Formula  Symmetry  Case  Method  Remark  Result
Nb₆Ta₂Zr  No. 12  -  r²SCAN  metallic, and in good metals electrons carry most of the heat  B/G 4.63; longitudinal sound velocity 4.61 km/s; transverse acoustic velocity 1.89 km/s; average speed of sound 2.14 km/s; Debye temperature 240 K; glass limit of κ_lat 0.67 W/(m·K)
Mn₅SiP₂  No. 71  -  r²SCAN  -  Re ε_r at 633 nm wavelength 0.20; imaginary part of the dielectric function at 633 nm 19
10H-ZnS  P63mc  interstitial Zn, in the growth that favours it most  r²SCAN with HSE06 band edges  further charges may be stable  formation energy at the VBM for charge state +2 -1.29 eV; formation energy at the VBM for charge state +1 0.95 eV; formation energy at the VBM for charge state 0 3.33 eV
V₂PtBaO₈  No. 147  -  r²SCAN  -  root-mean-square displacement of Ba along one axis at 298 K 0.111 Å; root-mean-square displacement of Pt along one axis at 298 K 0.069 Å; root-mean-square displacement of V along one axis at 298 K 0.077 Å; root-mean-square displacement of O along one axis at 298 K 0.107 Å
Al₄CuIr  No. 12  -  r²SCAN+SOC  -  V/N 14 A^3/atom
KAlP2S6  Fdd2  -  r²SCAN+rVV10  -  mean Bader basin volume V_Bader of K 20.7 Å^3; mean Bader basin volume V_Bader of Al 4.8 Å^3; mean Bader basin volume V_Bader of P 11.4 Å^3; mean Bader basin volume V_Bader of S 32.4 Å^3
Ga₄Cu₅Mg₂  No. 69  -  r²SCAN  -  3d-projected local density of states at the Fermi level per eV per copper atom 0.079; 4s-projected local density of states at the Fermi level per eV per gallium atom 0.073; 4p-projected local density of states at the Fermi level per eV per gallium atom 0.34
YbSrSi₄N₇  No. 186  -  r²SCAN  -  average Bader charge of Sr 1.57 e; average Bader charge of Yb 2.07 e; average Bader charge of Si 3.15 e; average Bader charge of N -2.32 e
Ru₅Mg₂SiP₂  No. 127  -  r²SCAN  -  enthalpy of formation -0.6 eV/atom
Cu2CdB2O6  P21/c  -  r²SCAN+U  -  nearest-neighbour bond length d(B–O) 1.33 Å; nearest-neighbour bond length d(Cu–O) 1.85 Å; nearest-neighbour bond length d(Cd–O) 2.23 Å
cadmium germanium nitride  No. 122  nitrogen vacancy  r²SCAN with HSE06 band edges  -  zero-phonon line for electron capture in charge state +2 1.51 eV; d_FC (electron capture, initial charge state +2) 0.50 eV; avg. phonon energy (e⁻ capture at q = +2) 38 meV; Huang–Rhys factor S (lower bound, electron capture, q = +2) 13.0; classical electron capture barrier for charge state +2 0.52 eV; peak photon energy emitted if electron capture by the +2 charge state is radiative 1.02 eV
Bi₄As₂S₃  No. 164  -  HSE06 + SOC  -  intrinsic thermopower at 300 K 94 μV/K; intrinsic thermopower at 600 K 62 μV/K